{"formula": "Fe3Sn4V3", "sg": "P3m1", "xc": "r²SCAN", "ΔHf [eV per atom]": -0.03}
{"formula": "Sc2Zr", "sg": "C2/m", "xc": "r²SCAN", "product of resistivity and electron mean free path along the least favourable axis [×10⁻¹⁶ Ω m²]": 30.8, "spin polarization of the current [%]": 24}
{"formula": "InNi2Si4Y4", "sg": "C2/m", "xc": "r²SCAN", "elastic stiffness C11 [GPa]": 185, "elastic stiffness C12 [GPa]": 72.2, "elastic stiffness C13 [GPa]": 36.6, "elastic stiffness C22 [GPa]": 189, "elastic stiffness C23 [GPa]": 61.8, "elastic stiffness C33 [GPa]": 195}
{"formula": "CuO14S2Sm2Te2", "sg": "P-1", "xc": "r²SCAN", "bulk modulus B [GPa]": 56}
{"formula": "CuAlSeS", "sg": "I212121", "xc": "r²SCAN", "F_vib(50 K) [meV/atom]": 40, "F_vib(100 K) [meV/atom]": 37, "F_vib(200 K) [meV/atom]": 20, "F_vib(298 K) [meV/atom]": -6, "F_vib(600 K) [meV/atom]": -128, "F_vib(1000 K) [meV/atom]": -348}
{"formula": "KMg2NaP2", "sg": "P4mm", "xc": "r²SCAN", "V/N [A^3/atom]": 23.3}
{"formula": "BiO36Ta11Y4", "sg": "P-1", "xc": "r²SCANh", "theoretical band-gap energy (incl. SOC) [eV]": 3.45, "crystallographic density Dx [g/cm3]": 8.06, "energy relative to competing phases [meV/atom]": 28}
{"formula": "Ca2RhSn2", "sg": "C2/m", "xc": "r²SCAN", "modulus of rigidity [GPa]": 25.3, "Young modulus [GPa]": 66.3, "Poisson coefficient": 0.31, "crystallographic density Dx [g/cm3]": 5.48, "bulk modulus (K) [GPa]": 58.5, "universal anisotropy": 0.17}
{"formula": "CuF9Pd3", "sg": "Cc", "xc": "r²SCAN+U", "energy above the convex hull [meV/atom]": 140, "crystallographic density Dx [g/cm3]": 4.84}
{"formula": "tetragonal magnesium silicon arsenide (110) grown on tetragonal cadmium germanium arsenide (110)", "xc": "r²SCAN+rVV10", "remark": "this method missed its lab check", "valence band offset of MgSiAs2 with respect to CdGeAs2 [eV]": -0.60, "conduction band offset of MgSiAs2 with respect to CdGeAs2 [eV]": 0.73}
{"formula": "Bi2CaIn2", "sg": "I4/mmm", "xc": "r²SCAN+rVV10", "smallest indium–indium separation d_min [angstrom]": 3.03, "smallest bismuth–bismuth separation d_min [angstrom]": 3.06, "minimum Ca–Bi interatomic distance [angstrom]": 3.39}
{"formula": "Ag2CuAl3", "sg": "P3m1", "xc": "PET-MAD-S 1.6 (machine-learned potential)", "ΔHf [eV per atom]": -0.04}
{"formula": "CsKO3Se", "sg": "P-3m1", "xc": "r²SCAN shifted to the HSE06 gap", "refractive index at 589 nm (E ⊥ c)": 1.73, "n (E ∥ c, λ = 589 nm)": 1.64}
{"formula": "FePtSi2", "sg": "Pmn2_1", "xc": "r²SCAN", "bulk modulus B [GPa]": 171}
{"formula": "HfP4Sc3", "sg": "Cmmm", "xc": "r²SCAN", "density of states at the Fermi level [per eV per atom]": 0.20}
{"formula": "YFe2", "sg": "I41/amd", "xc": "r²SCAN", "crystallographic density Dx [g/cm3]": 6.68}